Simulation summary

* Rh2RuTa (space group P4/mmm): r²SCAN DOS(EF) 0.75 per eV per atom